Simulation summary

Calculations on Y₅S₆ (No. 12) with r²SCAN yield a unit cell volume (Z = 2) of 502.7 Å³ and a volume per atom of 22.85 Å³.